Simulation summary

At the HSE06 level, hexagonal Sc2Co3In in P63/mmc shows a volume of the unit cell of 203.3 Å³ and a number of formula units Z of 2.
According to r2SCAN, BaSrCu4 in Immm has a cell volume V of 279.0 Å³ and a number of formula units Z of 2.